| compound | symmetry | functional | mean intraband plasma frequency at the r2SCAN level [eV] |
|---|---|---|---|
| BaCu₄As₂ | R3̄m, no. 166 | r2SCAN, from the Fermi surface | 2.78 |